Calculated properties

Compound & Symmetry & Theory & Volume per atom [Å³ per atom] \\
\hline
CrH$_{2}$ (chromium dihydride) & #139 & r2SCAN & 6.7 \\